LaIrAs2 (R-3m) by r²SCAN => energy above hull 80 meV/atom, cohesive energy 5.25 eV/atom, density 9.68 g/cm³, formation energy with spin-orbit coupling -1.039 eV/atom
C$_{13}$H$_{10}$NO$_2$P (C2, #5) by r2SCAN+rVV10 => energy above hull 202 meV/atom, cohesive energy 5.29 eV/atom, density 1.44 g/cm³
TlLaTeS (R-3m) by r2SCAN+rVV10 => energy above hull 31 meV/atom, cohesive energy 4.60 eV/atom, density 6.29 g/cm³, formation energy with spin-orbit coupling -1.538 eV/atom
B3 Ca4 Nd1 O10 (Cm, #8) by r²SCAN (remark: 4f levels left out) => energy above hull 0.0 meV/atom, density 3.60 g/cm³
Ag2 Br2 Cd1 Cl2 (Pmn2$_1$, #31) by r2SCAN+rVV10 => energy above hull 100 meV/atom, cohesive energy 2.65 eV/atom, density 4.79 g/cm³
Ca1 P1 S4 (P$\bar{1}$, #2) by r2SCAN+rVV10 => energy above hull 85 meV/atom, cohesive energy 3.98 eV/atom, density 2.21 g/cm³
Mg1 Mn1 Ni1 O12 Ti4 Zn1 (P1, #1) by r2SCAN+U => energy above hull 12 meV/atom, density 4.68 g/cm³
Nb2 O7 Ti1 (Cm, #8) by r²SCAN => energy above hull 9 meV/atom, cohesive energy 6.75 eV/atom, density 4.29 g/cm³ [measured: Nb2 O7 Ti1 (monoclinic, C2/m): density 4.34 g/cm³]
C$_{12}$H$_{12}$O$_6$P$_2$Pb (C2/c, #15) by r2SCAN+rVV10 => energy above hull 120 meV/atom, cohesive energy 5.08 eV/atom, density 2.51 g/cm³, formation energy with spin-orbit coupling -0.591 eV/atom
I6 K1 Tl1 U1 (P$\bar{3}$1c, #163) by r2SCAN+U => energy above hull 30 meV/atom, density 4.61 g/cm³
Cu1 I1 P4 Se4 (Cmce, #64) by r2SCAN+rVV10 => energy above hull 0.0 meV/atom, cohesive energy 3.22 eV/atom, density 3.84 g/cm³, formation energy with spin-orbit coupling -0.156 eV/atom
Ag1 F8 K1 Y2 (Pmmm, #47) by r²SCAN => energy above hull 44 meV/atom, cohesive energy 5.25 eV/atom, density 4.50 g/cm³
K2 Pb1 Pu1 S4 (P2/m, #10) by r2SCAN+rVV10 => energy above hull 0.0 meV/atom, cohesive energy 4.09 eV/atom, density 5.04 g/cm³, formation energy with spin-orbit coupling -1.447 eV/atom
Rb3Bi3US8 (R-3m) by r2SCAN+rVV10 => energy above hull 3 meV/atom, cohesive energy 3.82 eV/atom, density 5.09 g/cm³, formation energy with spin-orbit coupling -1.034 eV/atom
PaMo6S8 (R-3) by r²SCAN => energy above hull 0.0 meV/atom, cohesive energy 5.27 eV/atom, density 6.49 g/cm³, formation energy with spin-orbit coupling -1.016 eV/atom
Cd1 F5 In1 (C2/c, #15) by r²SCAN => energy above hull 48 meV/atom, cohesive energy 3.75 eV/atom, density 4.87 g/cm³